vdW-DF-cx run on orthorhombic ordered W0.25Mo0.75S1.5Se0.5 (Pmm2) finished: unit-cell volume (12 atoms) = 220.8 Å³
r2SCAN+rVV10 run on LiAsCl6 (R-3) finished: unit-cell volume (hexagonal axes, 24 atoms) = 526.1 Å³
r2SCAN run on K2Na2GeO4 (C2/m) finished: unit-cell volume (Z = 2) = 260.4 Å³, volume per atom = 14.46 Å³
r2SCAN run on tetragonal K2La2AlNb2O10 (I4/mmm) finished: unit-cell volume (Z = 2) = 455.6 Å³, volume per atom = 13.40 Å³
PBEsol run on rhombohedral In5N3Sb2 (R-3m) finished: unit-cell volume (hexagonal axes) = 545.8 Å³, number of atoms in the cell = 30
vdW-DF2 run on L21 TiCu2Al finished: unit-cell volume = 231.9 Å³, number of atoms in the cell = 16
r2SCAN+rVV10 run on orthorhombic Sr2ZnBiSb (Cmc21) finished: unit-cell volume = 647.0 Å³, number of atoms in the cell = 20, volume per atom = 32.35 Å³
PET-OMat-S (machine-learned potential) run on trigonal Ga8N5P3 (P3m1) finished: unit-cell volume (16 atoms) = 237.3 Å³
PBEsol run on monoclinic Al3BiSb2O6 (C2/m) finished: unit-cell volume (24 atoms) = 313.9 Å³
MS-B86bl run on tetragonal CaHfN2 (I-42d) finished: unit-cell volume = 267.1 Å³, number of formula units Z = 4
PBEsol run on monoclinic Sc3AsTe2 (C2/m) finished: unit-cell volume = 549.4 Å³, number of formula units Z = 4
r2SCAN run on monoclinic Ti4MoAl5 (C2/m) finished: unit-cell volume (Z = 2) = 315.2 Å³, volume per atom = 15.76 Å³
r2SCAN+rVV10 run on triclinic NaPaCl14 (P1) finished: unit-cell volume = 465.3 Å³, number of formula units Z = 1, volume per atom = 29.08 Å³
PBEsol run on monoclinic ordered VGe0.25Sn0.75 (P2/m) finished: unit-cell volume (8 atoms) = 152.3 Å³
r2SCAN run on trigonal BaLaPt2Sb2 (P-3m1) finished: unit-cell volume = 166.8 Å³, number of atoms in the cell = 6
PBE run on hexagonal lanthanum copper oxysulfide (LaCuOS) (P-6m2) finished: unit-cell volume (4 atoms) = 82.12 Å³, volume per atom = 20.53 Å³
r2SCAN run on cubic perovskite strontium cobaltite (Pm-3m) finished: unit-cell volume (Z = 1) = 54.60 Å³
HSE06+D3 run on monoclinic KCu4AsS4 (P21) finished: unit-cell volume (20 atoms) = 370.2 Å³, volume per atom = 18.51 Å³
r2SCAN run on rhombohedral In2AlBN4 (R3m) finished: unit-cell volume (hexagonal axes, Z = 3) = 284.2 Å³, volume per atom = 11.84 Å³
LDA run on rhombohedral InGaCrAlO6 (R3) finished: unit-cell volume (hexagonal axes) = 290.5 Å³, number of atoms in the cell = 30
PBEsol run on CrB-type BaPb finished: unit-cell volume = 319.6 Å³, number of formula units Z = 4
HISS run on BaSrSbI (R3m) finished: unit-cell volume (hexagonal axes) = 517.7 Å³, number of atoms in the cell = 12
r2SCANh run on trigonal Mg3W2H18 (P-3) finished: unit-cell volume = 185.2 Å³, number of formula units Z = 1
CHGNet 0.3.0 (machine-learned potential) run on orthorhombic HfZrTa2O8 (C222) finished: unit-cell volume = 333.6 Å³, number of formula units Z = 2
PBEsol run on tetragonal CaRhGeSi2 (I4mm) finished: unit-cell volume (10 atoms) = 175.2 Å³, volume per atom = 17.52 Å³
PBEsol run on monoclinic Cu2CdGeTe4 (C2) finished: unit-cell volume (16 atoms) = 450.8 Å³, volume per atom = 28.18 Å³
PBE run on half-Heusler LiCdP finished: unit-cell volume = 229.9 Å³, number of formula units Z = 4, volume per atom = 19.16 Å³
spline MEAM (force field) run on Mo (Fm-3m) finished: unit-cell volume = 60.76 Å³, number of atoms in the cell = 4
PET-OMat-S (machine-learned potential) run on LiCaGa (P-6m2) finished: unit-cell volume (9 atoms) = 211.9 Å³
HSE06 run on trigonal Ti6Ga2N (P-3m1) finished: unit-cell volume = 131.9 Å³, number of atoms in the cell = 9, volume per atom = 14.65 Å³
PET-OMat-S (machine-learned potential) run on Ta5Cr3 (P4/mmm) finished: unit-cell volume (Z = 1) = 125.8 Å³
HSE06 run on rock-salt scandium nitride (Fm-3m) finished: unit-cell volume (Z = 4) = 90.48 Å³, volume per atom = 11.31 Å³